Simulation summary

compound & symmetry & method & volume of the conventional unit cell (hexagonal axes) [Å³] & number of formula units Z \\
\hline
HfNbCN & R3m & DFT-PBEsol & 135.4 & 3 \\